First-principles data

compound & symmetry & functional & total spin moment (SOC included) [μB per formula unit] \\
\hline
Rb₃YPu₂O₉ & #156 & r²SCAN & 1.87 \\